First-principles data

trigonal SrYAu₂Ga₂ (P-3m1) by r2SCAN meta-GGA -> volume of the unit cell 137.5 Å³, number of atoms in the cell 6
BiIn2MoO8 (Cmmm) by r2SCAN meta-GGA -> unit cell volume 310.3 Å³, number of atoms in the cell 24, volume per atom 12.93 Å³
orthorhombic AgNi₂Sn (Pmm2) by DFT (PBE) -> unit cell volume (8 atoms) 122.4 Å³
tetragonal CaSmAlO₄ (I4mm) by r2SCAN meta-GGA -> unit-cell volume 160.9 Å³, number of atoms in the cell 14
ScBiO3 (P-3m1) by r2SCAN meta-GGA -> cell volume 132.7 Å³, number of formula units Z 2, volume per atom 13.27 Å³
C5Ge3Si2 (Cm) by GFN1-xTB (tight binding) -> unit cell volume (20 atoms) 242.8 Å³
monoclinic ordered Mg₀.₇₅Zn₀.₂₅Se (Cm) by DFT (PBE) -> unit-cell volume (16 atoms) 417.5 Å³
C4H20B20Te4 (P-1) by r2SCAN+rVV10 -> cell volume V 536.6 Å³, number of formula units Z 1